DFT results

r2SCAN predicts that triclinic K2CsB4PO10 (P-1) has an effective electron mass at 9° to the [011] direction of 0.50 m₀, an effective electron mass at 24° to the [11−1] direction of 0.59 m₀ and an electron mass in a direction 3° away from the perpendicular to the b–c plane of 0.63 m₀.
r²SCAN with HSE06 band edges predicts that Sb_{Te} in monoclinic GeTe2O6 (P2_1/c) (under the most favorable growth conditions for the defect) (remark: further charges may be stable) has an E_f(q = +1, EF = E_VBM) of 1.04 eV, an E_f(q = 0, EF = E_VBM) of 1.63 eV and an E_f(q = -1, EF = E_VBM) of 3.74 eV.
r²SCAN+U predicts that Ca3V2O7 (Cm) has a calculated minimum direct band gap of 0.62 eV.
PBEsol predicts that FeGa2Al6 (P-62m) has a lowest zone-center optical phonon frequency (negative if imaginary) of 93.08 cm⁻¹.
r2SCAN predicts that cubic Ti6ZrNaN8 (Fm-3m) has a V/N of 10 A^3/atom.
r²SCAN+rVV10 gives monoclinic InAgBaTe3 (P2_1/m) an EFG Vzz (In) of -6.81 ×10²¹ V/m², an EFG asymmetry parameter η at the In site of 0.54, a magnitude of e²qQ/h at the In site of 127 MHz and a highest NQR transition frequency for In of 20.7 MHz.
r2SCAN predicts that tetragonal Sn2BeMgP4 (I-4) (remark: signs depend on the cell's orientation) has an electronic contribution to the electro-optic coefficient r63 of -2.00 pm/V, an electronic contribution to the electro-optic coefficient r41 of -1.99 pm/V, an electronic contribution to the electro-optic coefficient r13 of -0.93 pm/V and an electronic contribution to the electro-optic coefficient r51 of -0.92 pm/V.
r²SCAN+rVV10 gives the (21-30) surface of BaAg3Zn2 (P6/mmm) a specific surface energy of 1.0 J/m².
r²SCAN+rVV10 predicts that C15H16N2O2 (P21) has a C 2p orbital occupancy per atom of 2.7, an occupied C 2p band centre relative to the VBM of -5.54 eV, a H 1s orbital occupancy per atom of 0.7, an occupied H 1s band centre relative to the VBM of -6.12 eV, an O 2p orbital occupancy per atom of 4.4 and an occupied O 2p band centre relative to the VBM of -4.51 eV.
r2SCAN predicts that hexagonal RbSrCO3F (P-6m2) has a mean Bader effective charge QB of Rb of 0.89 e, a mean Bader effective charge QB of Sr of 1.68 e, a mean Bader effective charge QB of C of 2.33 e, a mean Bader effective charge QB of O of -1.34 e and a mean Bader effective charge QB of F of -0.86 e.
r2SCAN gives monoclinic Cu2Mg3Ca2 (C2/m) a shortest Mg–Cu bond length of 2.70 Å and a shortest Ca–Cu bond length of 3.01 Å.
r2SCAN predicts that tetragonal PbTiO3 (P4mm) has an O 2p orbital occupancy per atom of 4.9 and an occupied O 2p band centre relative to the VBM of -2.96 eV.